Simulation summary

Q: What does r²SCAN give for monoclinic AlY6S5 in C2/m, no. 12?
A: The E_above_hull is 34 meV per atom, the cohesive energy is 5.53 eV/atom, the DOS(EF) is 0.34 per eV per atom, the unenhanced Sommerfeld coefficient γ is 9.7 mJ/(mol K²) and the crystal density is 4.49 g/cm^3.

Q: What does PBEsol+DMFT give for orthorhombic W2Ti in Cmme, no. 67?
A: The γ is 7.986 mJ/(mol K²).

Task: estimate the r²SCAN result for orthorhombic PtFe3 in Pmmm, no. 47.
Answer: E_above_hull 31 meV per atom, cohesive energy 5.09 eV/atom, DOS(EF) 0.54 per eV per atom, unenhanced Sommerfeld coefficient γ 5.12 mJ/(mol K²), crystal density 11.61 g/cm^3 and formation energy with SOC -0.170 eV/atom

Task: estimate the PBEsol+DMFT result for ThCr2Si2-type LaCo2Si2 in I4/mmm.
Answer: γ 9.545 mJ/(mol K²)

Q: What does r²SCAN give for tetragonal Al4PAs3 in I-42m, no. 121?
A: The lowest optical-branch frequency at the BZ center (negative for an imaginary mode) is 114.3 cm^-1, the linear CTE α_avg (300 K) is 3.839 ×10⁻⁶ K⁻¹, the Grüneisen parameter at 300 K is 0.572, the Cp at 300 K is 172.96 J/(mol K) and the entropy S at T = 298.15 K is 200.16 J/(mol K).

Q: What does r²SCAN give for Sc4Rh2AuIn in R-3m?
A: The E_above_hull is 101 meV per atom, the cohesive energy is 4.90 eV/atom, the DOS(EF) is 0.67 per eV per atom, the unenhanced Sommerfeld coefficient γ is 12.56 mJ/(mol K²), the crystal density is 7.74 g/cm^3 and the formation energy with SOC is -0.805 eV/atom.

Q: What does r2SCAN+rVV10 give for monoclinic HgCu2GeTe3S in Cm, no. 8?
A: The S_vib at 50 K is 62.4 J/(mol K), the S_vib at 100 K is 142.4 J/(mol K), the S_vib at 200 K is 256.0 J/(mol K), the S_vib at 298 K is 330.4 J/(mol K), the S_vib at 600 K is 466.4 J/(mol K) and the S_vib at 1000 K is 568.0 J/(mol K).

Q: What does r2SCAN+U give for rhombohedral PtNiSr3O6 in R-3c, no. 167?
A: The S_vib at 50 K is 16 J/(mol K), the S_vib at 100 K is 69 J/(mol K), the S_vib at 200 K is 176 J/(mol K), the S_vib at 298 K is 260 J/(mol K), the S_vib at 600 K is 432 J/(mol K) and the S_vib at 1000 K is 568 J/(mol K).

Task: estimate the r²SCAN result for NbWMo in Fmm2.
Answer: E_above_hull 48 meV per atom, cohesive energy 6.74 eV/atom, DOS(EF) 0.48 per eV per atom, unenhanced Sommerfeld coefficient γ 3.39 mJ/(mol K²), crystal density 12.57 g/cm^3 and formation energy with SOC -0.053 eV/atom

Task: estimate the r2SCAN+U result for monoclinic MnCaSr2O6 in Pm, no. 6.
Answer: E_above_hull 134 meV per atom, DOS(EF) 0.43 per eV per atom, unenhanced Sommerfeld coefficient γ 10.2 mJ/(mol K²) and crystal density 4.54 g/cm^3

Q: What does PBEsol+DMFT give for tetragonal Pt4Co3Mo in I4/mmm, no. 139?
A: The γ is 147.84 mJ/(mol K²).

Q: What does PBEsol+DMFT give for trigonal W3NbCN3 in P3m1, no. 156?
A: The γ is 7.320 mJ/(mol K²).

Task: estimate the r²SCAN result for tetragonal PdSrP in I41md, no. 109.
Answer: E_above_hull 13 meV per atom, cohesive energy 4.20 eV/atom, DOS(EF) 0.40 per eV per atom, unenhanced Sommerfeld coefficient γ 2.85 mJ/(mol K²) and crystal density 5.75 g/cm^3

Task: estimate the r²SCAN result for hexagonal SnNi5Pr in P63/mmc, no. 194.
Answer: E_above_hull 16 meV per atom, DOS(EF) 0.67 per eV per atom, unenhanced Sommerfeld coefficient γ 11.13 mJ/(mol K²), crystal density 8.98 g/cm^3, net magnetisation without the 4f contribution 0.00 μB per formula unit and formation energy with SOC -0.274 eV/atom

Task: estimate the r²SCAN result for Zr3Zn3Al2 in Cmcm.
Answer: E_above_hull 52 meV per atom, cohesive energy 4.00 eV/atom, DOS(EF) 0.60 per eV per atom, unenhanced Sommerfeld coefficient γ 11.36 mJ/(mol K²) and crystal density 6.07 g/cm^3

Q: What does r²SCAN give for hexagonal Zn3Cu2PtHf3 in P-62m, no. 189?
A: The E_above_hull is 55 meV per atom, the cohesive energy is 4.53 eV/atom, the DOS(EF) is 0.64 per eV per atom, the unenhanced Sommerfeld coefficient γ is 13.59 mJ/(mol K²), the crystal density is 12.01 g/cm^3 and the formation energy with SOC is -0.419 eV/atom.

Task: estimate the GGA-PBEsol result for A15 SnMo3.
Answer: lowest optical-branch frequency at the BZ center (negative for an imaginary mode) 104.8 cm^-1, linear CTE α_avg (300 K) 6.465 ×10⁻⁶ K⁻¹, Grüneisen parameter at 300 K 1.883, Cp at 300 K 95.88 J/(mol K) and entropy S at T = 298.15 K 121.88 J/(mol K)

Q: What does r²SCAN give for NdNi2In in Pmma?
A: The E_above_hull is 0.0 meV per atom, the DOS(EF) is 0.55 per eV per atom, the unenhanced Sommerfeld coefficient γ is 5.20 mJ/(mol K²) and the crystal density is 8.40 g/cm^3.

Q: What does r2SCAN+rVV10 give for tetragonal GaInMgSe4 in I-4, no. 82?
A: The S_vib at 50 K is 37.1 J/(mol K), the S_vib at 100 K is 96.6 J/(mol K), the S_vib at 200 K is 190.4 J/(mol K), the S_vib at 298 K is 254.1 J/(mol K), the S_vib at 600 K is 371.7 J/(mol K) and the S_vib at 1000 K is 459.9 J/(mol K).

Q: What does r²SCAN give for BaLaNi4Si2 in P-6m2?
A: The E_above_hull is 29 meV per atom, the cohesive energy is 4.78 eV/atom, the DOS(EF) is 0.65 per eV per atom, the unenhanced Sommerfeld coefficient γ is 12.24 mJ/(mol K²) and the crystal density is 6.33 g/cm^3.

Q: What does r²SCAN give for Ti3O2 in R-3c?
A: The E_above_hull is 55 meV per atom, the cohesive energy is 6.21 eV/atom, the DOS(EF) is 0.25 per eV per atom, the unenhanced Sommerfeld coefficient γ is 2.95 mJ/(mol K²) and the crystal density is 5.25 g/cm^3.

Q: What does r²SCAN give for CuAlGeS4 in I-4?
A: The S_vib at 50 K is 16.8 J/(mol K), the S_vib at 100 K is 56.0 J/(mol K), the S_vib at 200 K is 130.2 J/(mol K), the S_vib at 298 K is 186.9 J/(mol K), the S_vib at 600 K is 300.3 J/(mol K) and the S_vib at 1000 K is 387.1 J/(mol K).

Q: What does r2SCAN+rVV10 give for rhombohedral Ga7Te10 in R32, no. 155?
A: The S_vib at 50 K is 131 J/(mol K), the S_vib at 100 K is 308 J/(mol K), the S_vib at 200 K is 554 J/(mol K), the S_vib at 298 K is 714 J/(mol K), the S_vib at 600 K is 1005 J/(mol K) and the S_vib at 1000 K is 1221 J/(mol K).

Task: estimate the r²SCAN result for cubic AlMn4W in F-43m, no. 216.
Answer: E_above_hull 183 meV per atom, cohesive energy 4.02 eV/atom, DOS(EF) 0.84 per eV per atom, unenhanced Sommerfeld coefficient γ 11.88 mJ/(mol K²), crystal density 9.41 g/cm^3 and formation energy with SOC 0.065 eV/atom